First-principles data

| compound | symmetry | theory | remark | result |
|---|---|---|---|---|
| Mg3Cu2O4Cl2 | I4/mmm | GGA-PBEsol | doubtful: it relaxed to a cell whose proportions differ from the given one's by over 8% | unit cell volume (Z = 2) 272.7 Å³ |
| As3Se2 | R-3m, #166 | r2SCAN+rVV10 | - | cell volume (hexagonal axes, 15 atoms) 336.8 Å³ |
| TiP-type HfP | - | r²SCAN | - | cell volume 143.7 Å³; number of formula units Z 4; volume per atom 17.96 Å³ |
| Mo2O3 | R-3c | r²SCAN | - | conventional cell volume (hexagonal axes, Z = 6) 313.8 Å³; volume per atom 10.46 Å³ |
| B2 AuY | Pm-3m, #221 | PET-OMAD-S (machine-learned potential) | - | conventional cell volume (2 atoms) 44.64 Å³ |
| MgCu2-type Al2Gd | - | r²SCAN | - | volume of the unit cell 489.8 Å³; number of formula units Z 8; volume per atom 20.41 Å³ |
| ordered Ga0.75Al0.25As | R3m, #160 | PET-OMAD-S (machine-learned potential) | - | unit-cell volume (hexagonal axes, 24 atoms) 546.4 Å³ |
| Cl4I2K2Te | I4/m, #87 | r2SCAN+rVV10 | - | unit cell volume (18 atoms) 592.4 Å³ |
| MnSbF8 | P21 | r2SCAN+U+rVV10 | - | unit cell volume 293.0 Å³; number of formula units Z 2 |
| Co2Fe | P2_1/m, #11 | GGA-PBEsol | - | unit cell volume 60.35 Å³; number of atoms in the cell 6 |
| ordered Mg0.5Cd0.5Se | I-42d, #122 | PET-MAD-S 1.6 (machine-learned potential) | - | unit cell volume (16 atoms) 439.6 Å³ |
| AlRu2Sr2 | Cmce, #64 | r²SCAN | - | volume of the conventional unit cell 469.2 Å³; number of formula units Z 4 |
| rock-salt CZr | Fm-3m, #225 | PET-MAD-S 1.6 (machine-learned potential) | - | cell volume V 105.4 Å³; number of formula units Z 4 |
| CoHfInIr | F-43m, #216 | SevenNet-l3i5 (machine-learned potential) | - | unit-cell volume (16 atoms) 263.0 Å³ |
| Al6FeSi2 | P-62m, #189 | GGA-PBEsol | - | unit-cell volume 136.0 Å³; number of formula units Z 1 |
| Cs2NpO2Se2 | C2/m | r2SCAN+rVV10 | - | unit cell volume (Z = 2) 403.9 Å³ |